Crystal & Space group & Case & Functional & Result \\
\hline
NiHg$_{4}$ & Im-3m, No. 229 & (100) surface plane, outermost layer half a layer of Hg, subsurface Ni & r²SCAN & outward relaxation of surface Hg atoms relative to the slab center 0.18 Å \\
L12 Ni3Sn & Pm-3m & (110) surface, ending in half a plane of NiSn over 2 Ni & r²SCAN & outward relaxation of surface Sn atoms relative to the slab center 0.03 Å; outward relaxation of surface Ni atoms relative to the slab center -0.21 Å \\